Task: estimate the GGA-PBE result for Na5MgSiAs [Pmmn].
Answer: E_f -0.23 eV atom⁻¹

Q: What does r²SCAN give for Mg2ScRuO6 [C2]?
A: The average volume per atom is 10.8 Å³/atom.